crystal	symmetry	system	functional	remark	result	measured
orthorhombic Fr2KInBi2	Ibam, No. 72	-	r2SCAN+rVV10	-	heat of formation -0.52 eV per atom	-
tetragonal Ba3TiS5	I4/mcm, No. 140	N at the S position, Wyckoff position 16l (0.15, 0.65, 0.35), growth limit with the lowest defect formation energy	r2SCAN+rVV10 with HSE06 band edges	-	formation energy ΔEf with the Fermi level at the center of the bandgap 2.19 eV	-
tetragonal HfSnO4	I-4m2, No. 119	Hf 4f7/2 level	HSE06	-	electron binding energy with the valence band edge Ev taken as zero 13.27 eV	-
monoclinic CsTlGeOS2	C2/m, No. 12	-	r2SCAN+rVV10	-	computed minimum vertical gap between the valence and conduction bands 3.02 eV; computed energy gap including spin-orbit interaction 2.76 eV	-
trigonal Ta3Se4S2	P3m1, No. 156	-	r2SCAN+rVV10	-	bare plasma frequency ωpl 1.97 eV; square root of the mean-square Fermi velocity 2.68 ×10⁵ m/s; interconnect figure of merit ρλ 37.3 ×10⁻¹⁶ Ω m²; lowest free-carrier plasma energy 1.09 eV; largest principal plasma frequency 2.29 eV; electrical resistivity times electron mean free path (ρ·λ) for transport along the best axis 28.1 ×10⁻¹⁶ Ω m²	-
orthorhombic RbNaPdSb2	Cmcm, No. 63	-	r2SCAN+rVV10	-	volume 30.2 A^3/atom	-
rhombohedral Al4ZrTi2O12	R-3, No. 148	uniaxially strained by +3% along [11-20], zero transverse strain	HSE06	-	computed minimum direct band gap 4.786 eV	-
CuNiMnO4	Imma	-	r2SCAN+U	-	absolute value of the nuclear quadrupole coupling constant of nickel 10.6 MHz; highest-frequency Ni NQR line 5.40 MHz; principal EFG component Vzz at the Mn site -2.98 ×10²¹ V/m²; electric field gradient asymmetry η at the manganese nucleus 0.38; absolute value of the nuclear quadrupole coupling constant of manganese 23.8 MHz; highest-frequency Mn NQR line 6.94 MHz	-
orthorhombic C18H10FeN6Ni	Pnnm, No. 58	-	r2SCAN+rVV10	-	bulk modulus B 27 GPa	-
hexagonal Lu2CN2O2	P63/mmc, No. 194	-	r2SCAN	-	crystal density 7.591 g cm⁻³; mean NN distance 1.771 Å; lattice constant a 3.625 Å; c 16.22 Å; mean distance between the lutetium site and the 7 closest atoms 2.334 Å	-
Sc3Al on top of amorphous HfO2	-	-	r2SCAN with HSE06 band edges	a learned potential made the glass; doubtful	Schottky barrier height for holes 4.50 eV	-
monoclinic Al16As15PS48	Cm, No. 8	-	optB86b-vdW	-	volume 21.4 A^3/atom	-
monoclinic Ti4Ta2Al3C3	C2/c, No. 15	-	r2SCAN	-	rigidity modulus 130 GPa; tensile modulus 308 GPa; Poisson's ratio ν 0.18; crystal density 6.65 g cm⁻³; inverse volume compressibility 163 GPa; universal anisotropy index A^U 0.05	-
monoclinic RbFeNbSe3	P21/m, No. 11	-	r2SCAN	-	distance to the convex hull 40 meV atom⁻¹; atomization energy per atom 4.23 eV per atom; crystal density 5.28 g cm⁻³	-
orthorhombic Rb2Be2Si2O7	Pnn2, No. 34	-	r2SCAN	-	n (E ∥ a) 1.555; index of refraction for b-polarized light 1.538; nc 1.555	-
rhombohedral GaZr2(PO4)3	R-3c, No. 167	-	r2SCAN with spin–orbit coupling	-	spin splitting of the valence band 0.00 meV; valence-band linear Rashba/Dresselhaus spin-splitting coefficient 0.00 eV Å; spin splitting ΔCB 0.00 meV; CB spin-splitting coefficient α 0.00 eV Å	-
monoclinic CsHSO4	-	-	r2SCAN	-	distance to the convex hull 0.0 meV atom⁻¹; atomization energy per atom 4.15 eV per atom; crystal density 3.28 g cm⁻³	density = 3.352 g/cm³ (289 K)
tetragonal KBrF4	I4/mcm, No. 140	electrons in the conduction band	r2SCAN with spin–orbit coupling	-	Seebeck coefficient at 900 K and a carrier concentration of 1e+18 cm⁻³ -704 μV/K; Seebeck coefficient at 900 K and a carrier concentration of 1e+19 cm⁻³ -506 μV/K; Seebeck coefficient at 900 K and a carrier concentration of 1e+20 cm⁻³ -310 μV/K; Seebeck coefficient at 900 K and a carrier concentration of 1e+21 cm⁻³ -134 μV/K	-
SrIrGe	P213	-	r2SCAN	-	Im ε_inter at ħω = 3 eV 9.5; Im ε_inter at ħω = 5 eV 5.7	-
rhombohedral Ni2HfSnO6	R3, No. 146	-	r2SCAN+U	-	electron eff. mass (ab plane) 0.40 m0; electron effective mass along the c axis 0.44 m0	-
monoclinic Sr2YBiO2Te3	Cm, No. 8	-1.2% biaxial strain parallel to (001)	HSE06	-	computed VBM–CBM gap 2.36 eV	-
monoclinic RbGaCr2O8	C2/m, No. 12	F at the O position, on the 4i (0.32, 0, 0.88) site	r2SCAN with HSE06 band edges	further charges may be stable	(+/0) donor level above the valence band 2.27 eV; donor ionization energy (+/0) 1.49 eV	-
YOF (0001) with a Na (110) overlayer	-	-	r2SCAN+rVV10	-	film–substrate separation 2.38 Å	-
tetragonal Ba3Si4(001)	P42/mnm, No. 136	terminated by half a plane of Ba, with Ba beneath	r2SCAN	-	computed surface bandgap Eg 0.00 eV	-